Computed values

Compound; Symmetry; Case; Theory; Net magnetic moment [μB per atom]
pyrite-type OsS2; -; -; r2SCAN+rVV10; 0.00
tetragonal CuMg6ZnO8; #123; -; DFT (r2SCAN); 0.00
tetragonal HfCoPt6; #123; -; DFT (r2SCAN); 0.40
AgPdIrF6; P42nm; -; DFT (r2SCAN); 0.00
CrGaSe3; Cmc21; sheet, 1 layer; r2SCAN+rVV10; 0.60
tetragonal LaNiO3; #140; -; r2SCAN+U; 0.20
tetragonal Y3Fe4GaO12; #122; -; r2SCAN+U; 0.00
monoclinic Cs5UO6; #12; -; DFT (r2SCAN); 0.08